crystal  space group  theory  remark  undoped conductivity over relaxation time (600 K) [×10¹⁸ per Ω m s]  undoped conductivity over relaxation time (900 K) [×10¹⁸ per Ω m s]
IrSiTe  P2<sub>1</sub>/c  r²SCAN+SOC  The undoped crystal's own electrons and holes change the coefficient by 10 μV/K or more up to 10¹⁸ per cm³ at 900 K, and the second set's often at heavier doping and lower temperature too. Those values hang on the gap, and on giving electrons and holes the same relaxation time. r2SCAN usually makes a gap too narrow. HSE06 gives these bands a gap of 1.51 eV  0.00025  0.019